{"compound": "orthorhombic Ba2PdO4", "space_group": "Cmmm", "method": "DFT (LDA)", "volume of the unit cell [Å³]": 257.8, "number of atoms in the cell": 14}
{"compound": "monoclinic In6Bi3Pt", "space_group": "Cm", "method": "DFT (r2SCAN)", "unit cell volume [Å³]": 576.0, "number of atoms in the cell": 20}